Simulation summary

Within PET-OMat-S (machine-learned potential), the trigonal TlGeSbBr6 (11-20) surface (space group P312, no. 149) (14.3 Å film) is found to have a surface energy of 0.1 J/m².

Within r2SCAN, the (201) surface of AgCu3F6 (space group C2/m) (ending in 3 F over AgCu3) is found to have a surface energy of 0.2 J/m².

the tetragonal In2AsP (110) surface (space group I-42d, no. 122) was studied in r2SCAN, where its surface energy equals 0.6 J/m².

Within r2SCAN+rVV10, the orthorhombic SrLa3Te4 (201) surface (space group Cmmm, no. 65) (SrLa3Te4 termination above SrLa3Te4) is found to have a surface energy of 0.6 J/m².

Within HISS, the tetragonal TiNiGe2 (100) surface (space group P4/nmm, no. 129) (11.0 Å film) (remark: doubtful: it includes the strain energy of another functional's geometry) is found to have a surface energy of 1.8 J/m².

the cubic VFeOsAl (311) surface (space group F-43m, no. 216) (no spin) was studied in r2SCAN, where its surface energy equals 3.6 J/m².

Within r2SCAN+rVV10, the cubic MgHg3Se4 (100) surface (space group P-43m, no. 215) is found to have a surface energy of 0.3 J/m².

Within r2SCAN, the (010) surface of LiMnIr6 (space group Pmmm) is found to have a surface energy of 2.0 J/m².

the monoclinic Ba4PdAu (001) surface (space group C2/c, no. 15) (12.7 Å film) was studied in HSE06 (remark: doubtful: it includes the strain energy of another functional's geometry), where its surface energy equals 0.3 J/m².

the orthorhombic strontium hydroxide (101) surface (space group Pnma, no. 62) was studied in r2SCAN, where its surface energy equals 0.3 J/m².

the rhombohedral Hf2W3Re (20-25) surface (space group R-3m, no. 166) was studied in r2SCAN, where its surface energy equals 3.4 J/m².

Within r2SCAN, the hexagonal LaNiP (10-10) surface (space group P63/mmc, no. 194) (Ni (out of NiP) termination above P (out of NiP) and 2 La) is found to have a surface energy of 1.4 J/m².

the tetragonal TlSb2O6 (101) surface (space group P42/mnm, no. 136) was studied in r2SCAN, where its surface energy equals 0.5 J/m².

Within r2SCAN, the tetragonal Fe5ZnAl9 (001) surface (space group I4, no. 79) is found to have a surface energy of 1.3 J/m².

the monoclinic BaV4O9 (101) surface (space group P2/c, no. 13) (a half-occupied layer of BaO5 termination above 2 O) was studied in r2SCAN+U, where its surface energy equals 0.7 J/m².

the orthorhombic Ti3V5Co8Cu3Si8 (100) surface (space group Pmm2, no. 25) (no spin) was studied in r2SCAN (remark: may be polar), where its surface energy equals 2.4 J/m².

the tetragonal Cu3GeS4 (103) surface (space group I-42m, no. 121) was studied in r2SCAN+rVV10, where its surface energy equals 0.8 J/m².

the ThCr2Si2-type SrCo2Si2 (001) surface (no spin) was studied in r2SCAN, where its surface energy equals 1.2 J/m².

the B2 RhIn (111) surface (a half-occupied layer of Rh termination above In) was studied in r2SCAN, where its surface energy equals 1.5 J/m².

Within r2SCAN, the orthorhombic Ba6NiBi2 (001) surface (space group Amm2, no. 38) is found to have a surface energy of 0.4 J/m².

Within r2SCAN, the monoclinic Co2Pt4CuAl (010) surface (space group Cm, no. 8) (6.8 Å film) is found to have a surface energy of 1.9 J/m².

Within r2SCAN, the tetragonal MgHg2CdTe4 (102) surface (space group I-42m, no. 121) is found to have a surface energy of 0.2 J/m².

the tetragonal Fe8Al (310) surface (space group I4/mmm, no. 139) was studied in r2SCAN, where its surface energy equals 2.4 J/m².

Within r2SCAN+rVV10, the tetragonal AgHg2BSe4 (001) surface (space group I-42m, no. 121) is found to have a surface energy of 0.3 J/m².

the orthorhombic BaMoSiO6 (131) surface (space group Fddd, no. 70) was studied in r2SCAN (remark: perhaps lowered by a distortion), where its surface energy equals 0.6 J/m².

the hexagonal Ti2MnSb3 (10-11) surface (space group P63/mmc, no. 194) was studied in r2SCAN, where its surface energy equals 1.1 J/m².

Within r2SCAN, the cubic Ca2AuSb (331) surface (space group Fm-3m, no. 225) is found to have a surface energy of 0.6 J/m².

the hexagonal Ti10Sn3Sb3 (10-12) surface (space group P-62m, no. 189) was studied in r2SCAN, where its surface energy equals 1.2 J/m².

The (10-14) surface of La2Pt3Ge (space group R-3m) was studied in r2SCAN, where its surface energy equals 1.0 J/m².

the orthorhombic Sr3Pt2Cu (101) surface (space group Pnma, no. 62) was studied in r2SCAN, where its surface energy equals 0.6 J/m².

Within r2SCAN, the tetragonal MgPdAs (105) surface (space group I4/mmm, no. 139) is found to have a surface energy of 0.3 J/m².

Within r2SCAN, the orthorhombic iron antimonate (010) surface (space group Cmmm, no. 65) is found to have a surface energy of 0.6 J/m².